Calculated properties

Fe5ZnN2 [Cmmm] by r2SCAN → incompressibility 192 GPa
MnCo5Ga6 [Immm] by r2SCAN → incompressibility 165 GPa